ScV2Pt9 (space group No. 123)
functional: r²SCAN
principal component of the electric field gradient at the scandium site: 0.20 ×10²¹ V/m²
EFG asymmetry parameter η at the Sc site: 0.00
absolute value of the nuclear quadrupole coupling constant of scandium: 1.09 MHz
frequency of the uppermost Sc NQR line: 0.233 MHz
principal component of the electric field gradient at the vanadium site: -0.27 ×10²¹ V/m²
EFG asymmetry parameter η at the V site: 0.00

Bi(TeO3)F (space group No. 11)
functional: r²SCAN
principal component of the electric field gradient at the bismuth site: -32.1 ×10²¹ V/m²
EFG asymmetry parameter η at the Bi site: 0.73
absolute value of the nuclear quadrupole coupling constant of bismuth: 328 MHz
frequency of the uppermost Bi NQR line: 52.2 MHz
principal component of the electric field gradient at the tellurium site: -45.6 ×10²¹ V/m²
EFG asymmetry parameter η at the Te site: 0.06

Sc4CuC2Sb (space group No. 187)
functional: r²SCAN
principal component of the electric field gradient at the antimony site: -36.0 ×10²¹ V/m²
EFG asymmetry parameter η at the Sb site: 0.00
absolute value of the nuclear quadrupole coupling constant of antimony: 473 MHz
frequency of the uppermost Sb NQR line: 142 MHz

Na2(SH)Br (space group No. 11)
functional: r²SCAN
principal component of the electric field gradient at the hydrogen site: 2.21 ×10²¹ V/m²
EFG asymmetry parameter η at the H site: 0.01
absolute value of the nuclear quadrupole coupling constant of hydrogen: 0.153 MHz
frequency of the uppermost H NQR line: 0.115 MHz
principal component of the electric field gradient at the sulfur site: 19.1 ×10²¹ V/m²
EFG asymmetry parameter η at the S site: 0.03

SrZnSbI (space group R-3m)
functional: r²SCAN+rVV10
principal component of the electric field gradient at the iodine site: 2.43 ×10²¹ V/m²
EFG asymmetry parameter η at the I site: 0.00
absolute value of the nuclear quadrupole coupling constant of iodine: 40.4 MHz
frequency of the uppermost I NQR line: 12.1 MHz

Fr3CuCl5 (space group I4/mcm)
functional: r²SCAN+rVV10
principal component of the electric field gradient at the copper site: -19.2 ×10²¹ V/m²
EFG asymmetry parameter η at the Cu site: 0.00
absolute value of the nuclear quadrupole coupling constant of copper: 102 MHz
frequency of the uppermost Cu NQR line: 51.1 MHz

ZrNi2Al3 (space group No. 191)
functional: r²SCAN
principal component of the electric field gradient at the zirconium site: 6.33 ×10²¹ V/m²
EFG asymmetry parameter η at the Zr site: 0.00
absolute value of the nuclear quadrupole coupling constant of zirconium: 26.9 MHz
frequency of the uppermost Zr NQR line: 8.08 MHz
principal component of the electric field gradient at the nickel site: -1.34 ×10²¹ V/m²
EFG asymmetry parameter η at the Ni site: 0.00

bobierrite (Mg3(PO4)2·8H2O)
functional: r²SCAN+rVV10
principal component of the electric field gradient at the phosphorus site: 1.00 ×10²¹ V/m²
EFG asymmetry parameter η at the P site: 0.56

Ba5Ag2In (space group No. 140)
functional: r²SCAN
principal component of the electric field gradient at the silver site: 6.33 ×10²¹ V/m²
EFG asymmetry parameter η at the Ag site: 0.92
principal component of the electric field gradient at the indium site: 1.31 ×10²¹ V/m²
EFG asymmetry parameter η at the In site: 0.00
absolute value of the nuclear quadrupole coupling constant of indium: 24.5 MHz
frequency of the uppermost In NQR line: 4.09 MHz

Ti2NbC (space group C2/m)
functional: r²SCAN
principal component of the electric field gradient at the titanium site: -0.99 ×10²¹ V/m²
EFG asymmetry parameter η at the Ti site: 0.64
absolute value of the nuclear quadrupole coupling constant of titanium: 5.89 MHz
frequency of the uppermost Ti NQR line: 1.21 MHz
principal component of the electric field gradient at the niobium site: 5.56 ×10²¹ V/m²
EFG asymmetry parameter η at the Nb site: 0.73

Zn2GaAl5 (space group Cmcm)
functional: r²SCAN
principal component of the electric field gradient at the zinc site: 1.57 ×10²¹ V/m²
EFG asymmetry parameter η at the Zn site: 0.97
absolute value of the nuclear quadrupole coupling constant of zinc: 4.64 MHz
frequency of the uppermost Zn NQR line: 1.23 MHz
principal component of the electric field gradient at the gallium site: 2.33 ×10²¹ V/m²
EFG asymmetry parameter η at the Ga site: 0.11

LaMg4Cu (space group No. 189)
functional: r²SCAN
principal component of the electric field gradient at the lanthanum site: -6.96 ×10²¹ V/m²
EFG asymmetry parameter η at the La site: 0.63
absolute value of the nuclear quadrupole coupling constant of lanthanum: 34.7 MHz
frequency of the uppermost La NQR line: 7.12 MHz

Sr2RhGa3 (space group P63/mmc)
functional: r²SCAN
principal component of the electric field gradient at the gallium site: -8.25 ×10²¹ V/m²
EFG asymmetry parameter η at the Ga site: 0.09
absolute value of the nuclear quadrupole coupling constant of gallium: 34.1 MHz
frequency of the uppermost Ga NQR line: 17.1 MHz

Li2CdSiS4 (space group Pmn21)
functional: r²SCAN
principal component of the electric field gradient at the silicon site: -0.073 ×10²¹ V/m²
EFG asymmetry parameter η at the Si site: 0.19

SnF4 (space group No. 14)
functional: r²SCAN+rVV10
principal component of the electric field gradient at the tin site: -26.9 ×10²¹ V/m²
EFG asymmetry parameter η at the Sn site: 0.13

La2RhAu3Ga4 (space group No. 115)
functional: r²SCAN
principal component of the electric field gradient at the lanthanum site: 3.91 ×10²¹ V/m²
EFG asymmetry parameter η at the La site: 0.15
absolute value of the nuclear quadrupole coupling constant of lanthanum: 19.5 MHz
frequency of the uppermost La NQR line: 4.17 MHz
EFG asymmetry parameter η at the Rh site: 0.00

Pt2Ga (space group No. 62)
functional: r²SCAN
principal component of the electric field gradient at the gallium site: 5.08 ×10²¹ V/m²
EFG asymmetry parameter η at the Ga site: 0.28
absolute value of the nuclear quadrupole coupling constant of gallium: 21.0 MHz
frequency of the uppermost Ga NQR line: 10.6 MHz

YNi2Sb (space group No. 194)
functional: r²SCAN
principal component of the electric field gradient at the antimony site: 3.97 ×10²¹ V/m²
EFG asymmetry parameter η at the Sb site: 0.00
absolute value of the nuclear quadrupole coupling constant of antimony: 52.1 MHz
frequency of the uppermost Sb NQR line: 15.6 MHz

Ba2MgZn4Al3 (space group No. 115)
functional: r²SCAN
principal component of the electric field gradient at the barium site: 3.56 ×10²¹ V/m²
EFG asymmetry parameter η at the Ba site: 0.53
absolute value of the nuclear quadrupole coupling constant of barium: 20.3 MHz
frequency of the uppermost Ba NQR line: 10.6 MHz
principal component of the electric field gradient at the magnesium site: 0.66 ×10²¹ V/m²
EFG asymmetry parameter η at the Mg site: 0.00

BaGaSbS4 (space group No. 11)
functional: r²SCAN+rVV10
principal component of the electric field gradient at the barium site: 5.85 ×10²¹ V/m²
EFG asymmetry parameter η at the Ba site: 0.77
absolute value of the nuclear quadrupole coupling constant of barium: 33.4 MHz
frequency of the uppermost Ba NQR line: 18.2 MHz
principal component of the electric field gradient at the gallium site: -4.87 ×10²¹ V/m²
EFG asymmetry parameter η at the Ga site: 0.13

Ni2RhAu (space group P4/mmm)
functional: r²SCAN
principal component of the electric field gradient at the nickel site: -1.77 ×10²¹ V/m²
EFG asymmetry parameter η at the Ni site: 0.00
absolute value of the nuclear quadrupole coupling constant of nickel: 6.92 MHz
frequency of the uppermost Ni NQR line: 3.46 MHz
EFG asymmetry parameter η at the Rh site: 0.00

Ag2Au4Zn5 (space group No. 10)
functional: r²SCAN
principal component of the electric field gradient at the silver site: -2.64 ×10²¹ V/m²

Sc2Fe3Al (space group No. 194)
functional: r²SCAN
principal component of the electric field gradient at the aluminum site: -0.97 ×10²¹ V/m²
EFG asymmetry parameter η at the Al site: 0.00
absolute value of the nuclear quadrupole coupling constant of aluminum: 3.44 MHz
frequency of the uppermost Al NQR line: 1.03 MHz

K2Np2Se5 (space group No. 64)
functional: r²SCAN+rVV10
principal component of the electric field gradient at the potassium site: -1.64 ×10²¹ V/m²
EFG asymmetry parameter η at the K site: 0.68
absolute value of the nuclear quadrupole coupling constant of potassium: 2.38 MHz
frequency of the uppermost K NQR line: 1.28 MHz

Fe2Ta2O7 (space group No. 12)
functional: r²SCAN+U
principal component of the electric field gradient at the iron site: 17.6 ×10²¹ V/m²
EFG asymmetry parameter η at the Fe site: 0.47
principal component of the electric field gradient at the tantalum site: -5.95 ×10²¹ V/m²
EFG asymmetry parameter η at the Ta site: 0.02
absolute value of the nuclear quadrupole coupling constant of tantalum: 456 MHz
frequency of the uppermost Ta NQR line: 97.7 MHz

LiPaF6 (space group No. 148)
functional: r²SCAN
principal component of the electric field gradient at the fluorine site: 3.74 ×10²¹ V/m²
EFG asymmetry parameter η at the F site: 0.17

ZrNb4 (space group No. 12)
functional: r²SCAN
principal component of the electric field gradient at the zirconium site: 4.79 ×10²¹ V/m²
EFG asymmetry parameter η at the Zr site: 0.38
absolute value of the nuclear quadrupole coupling constant of zirconium: 20.4 MHz
frequency of the uppermost Zr NQR line: 5.96 MHz

Y2Cu2Zn (space group No. 71)
functional: r²SCAN
principal component of the electric field gradient at the yttrium site: -2.63 ×10²¹ V/m²
EFG asymmetry parameter η at the Y site: 0.09
principal component of the electric field gradient at the copper site: 5.31 ×10²¹ V/m²
EFG asymmetry parameter η at the Cu site: 0.09
absolute value of the nuclear quadrupole coupling constant of copper: 28.3 MHz
frequency of the uppermost Cu NQR line: 14.2 MHz

Cr2FeIr9 (space group No. 123)
functional: r²SCAN
principal component of the electric field gradient at the chromium site: -0.11 ×10²¹ V/m²
EFG asymmetry parameter η at the Cr site: 0.00
absolute value of the nuclear quadrupole coupling constant of chromium: 0.417 MHz
frequency of the uppermost Cr NQR line: 0.209 MHz
principal component of the electric field gradient at the iron site: 0.97 ×10²¹ V/m²
EFG asymmetry parameter η at the Fe site: 0.00

CaAg2HfF8 (space group No. 47)
functional: r²SCAN
principal component of the electric field gradient at the silver site: -4.55 ×10²¹ V/m²
EFG asymmetry parameter η at the Ag site: 0.86
principal component of the electric field gradient at the calcium site: -3.50 ×10²¹ V/m²
EFG asymmetry parameter η at the Ca site: 0.80
absolute value of the nuclear quadrupole coupling constant of calcium: 3.45 MHz
frequency of the uppermost Ca NQR line: 0.689 MHz

ZnMnSnO4 (space group No. 91)
functional: r²SCAN+U
principal component of the electric field gradient at the zinc site: 1.97 ×10²¹ V/m²
EFG asymmetry parameter η at the Zn site: 1
absolute value of the nuclear quadrupole coupling constant of zinc: 5.80 MHz
frequency of the uppermost Zn NQR line: 1.54 MHz
principal component of the electric field gradient at the manganese site: -1.28 ×10²¹ V/m²
EFG asymmetry parameter η at the Mn site: 0.68

SnHF3 (space group P21/c)
functional: r²SCAN+rVV10
principal component of the electric field gradient at the tin site: -23.0 ×10²¹ V/m²
EFG asymmetry parameter η at the Sn site: 0.02
principal component of the electric field gradient at the hydrogen site: 2.60 ×10²¹ V/m²
EFG asymmetry parameter η at the H site: 0.02
absolute value of the nuclear quadrupole coupling constant of hydrogen: 0.180 MHz
frequency of the uppermost H NQR line: 0.136 MHz